Calculated properties

r2SCAN gives Ca2MnRh4P3 (space group P-4m2, no. 115) a cell volume (10 atoms) of 161.6 Å³ and a volume per atom of 16.16 Å³.

r2SCAN gives B2 TiZn (space group Pm-3m) a cell volume (2 atoms) of 30.42 Å³.

r2SCAN predicts that La3Co (space group Pnma, no. 62) has a cell volume (Z = 4) of 479.0 Å³ and a volume per atom of 29.94 Å³.

PET-OMAD-S (machine-learned potential) predicts that Y2GaN3 (space group Cm, no. 8) has a cell volume of 359.7 Å³ and a number of atoms in the cell of 24.